When the point defect C$_{O}$ in magnesium metaphosphate (MgP$_2$O$_6$) (space group #15) (site 8f at 0.08 0.11 0.15) is calculated with r2SCAN with HSE06 band edges, the 300 K emission peak width (FWHM) for capture of a VBM hole by the -1 charge state is 0.82 eV. We ran r2SCAN with HSE06 band edges on the point defect Fe$_{Sc}$ in KScO$_2$ (space group #166) and found that its 300 K emission peak width (FWHM) for capture of a VBM hole by the -1 charge state is 0.64 eV. When S on O's site in Na2Ba2UO2S4 (space group P-1) is calculated with r2SCAN with HSE06 band edges, the PL band width W(300 K) for electron capture by the +1 state is 0.48 eV. We ran r2SCAN with HSE06 band edges on the point defect Rb$_{Y}$ in RbYO$_2$ (space group #166) (remark: further charges may be stable) and found that its PL band width W(300 K) for electron capture by the -1 state is 0.58 eV. We ran r2SCAN+rVV10 with HSE06 band edges on F on Se's site in BaSb2Se4 (space group P21/c) (site 4e at 0.23 0.16 0.57) and found that its PL band width W(300 K) for electron capture by the 0 state is 0.41 eV. When F on Se's site in WSeS (space group P-3m1) is calculated with r2SCAN+rVV10 with HSE06 band edges, the PL band width W(300 K) for electron capture by the +1 state is 0.34 eV. We ran r2SCAN with HSE06 band edges on the point defect V$_{O}$ in hexagonal yttria (space group #164) (site 1a at 0 0 0) (remark: further charges may be stable) and found that its 300 K emission peak width (FWHM) for capture of a VBM hole by the 0 charge state is 0.53 eV. When the point defect V$_{S}$ in Mg$_2$CdZnS$_4$ (space group #121) is calculated with r2SCAN with HSE06 band edges, the PL band width W(300 K) for electron capture by the +1 state is 0.55 eV. We ran r2SCAN with HSE06 band edges on the point defect V$_{F}$ in BaSr$_2$GaO$_4$F (space group #140) and found that its 300 K emission peak width (FWHM) for capture of a VBM hole by the 0 charge state is 0.58 eV. When the point defect V$_{O}$ in LiTaO$_2$ (space group #194) is calculated with r2SCAN with HSE06 band edges, the 300 K emission peak width (FWHM) for capture of a VBM hole by the -1 charge state is 0.41 eV. We ran r2SCAN with HSE06 band edges on the point defect V$_{Al}$ in Ca$_{11}$Al$_{14}$O$_{32}$ (space group #5) (site 2a at 0 0.74 0) (remark: further charges may be stable) and found that its PL band width W(300 K) for electron capture by the 0 state is 0.65 eV. We ran r2SCAN with HSE06 band edges on Zr on Sc's site in Sc3GaO6 (space group R-3) (remark: further charges may be stable) and found that its 300 K emission peak width (FWHM) for capture of a VBM hole by the 0 charge state is 0.61 eV. We ran r2SCAN with HSE06 band edges on the point defect F$_{Se}$ in ZnBe$_2$Se$_3$ (space group #9) (site 4a at 0.14 0.1 0.39) and found that its PL band width W(300 K) for electron capture by the 0 state is 0.58 eV. We ran r2SCAN with HSE06 band edges on the point defect S$_{O}$ in samarium iodate (Sm(IO$_3$)$_3$) (space group #14) (site 4e at 0.36 0.66 0.05) (remark: further charges may be stable) and found that its PL band width W(300 K) for electron capture by the +1 state is 0.58 eV. When the point defect Sb$_{i}$ in GeSb$_4$S$_7$ (space group #11) is calculated with r2SCAN+rVV10 with HSE06 band edges (remark: further charges may be stable), the 300 K emission peak width (FWHM) for capture of a VBM hole by the -1 charge state is 0.28 eV. When the point defect C$_{N}$ in spinel tin nitride is calculated with r2SCAN with HSE06 band edges, the 300 K emission peak width (FWHM) for capture of a VBM hole by the -1 charge state is 0.34 eV.